{"formula": "In2Ga2AlSb5", "sg": "R3m", "xc": "r2SCAN meta-GGA", "unit cell volume (hexagonal axes, 30 atoms) [Å³]": 945.3}
{"formula": "Eu3In2P4", "sg": "Pnnm", "xc": "r2SCAN meta-GGA", "unit cell volume [Å³]": 452.7, "number of formula units Z": 2}
{"formula": "delta-H2Ti", "sg": "Fm-3m", "xc": "r2SCAN meta-GGA", "unit-cell volume (12 atoms) [Å³]": 85.44, "volume per atom [Å³]": 7.120}
{"formula": "IIrTe", "sg": "P3m1", "xc": "PET-MAD-S 1.6+D3(BJ) (machine-learned potential)", "unit cell volume [Å³]": 82.26, "number of atoms in the cell": 3}